We ran r²SCAN on Ho2Cu(SO4)2(TeO3)2 [P-1] (at 600 K) and found that its frequency below which heat is carried (50%) is 47 cm-1 and its frequency below which heat is carried (90%) is 370 cm-1.
We ran r²SCAN on beta-lithium phosphate [Pmn21, no. 31] (at T = 600 K) and found that its frequency below which heat is carried (50%) is 99 cm-1 and its frequency below which heat is carried (90%) is 200 cm-1.
We ran r²SCAN on PdAuF5 [P-1, no. 2] (at T = 300 K) and found that its frequency below which heat is carried (50%) is 46 cm-1 and its frequency below which heat is carried (90%) is 174 cm-1.
When GaSbO3 [R-3] (at 600 K) is calculated with r2SCAN+rVV10, the frequency below which heat is carried (50%) is 44 cm-1 and the frequency below which heat is carried (90%) is 140 cm-1.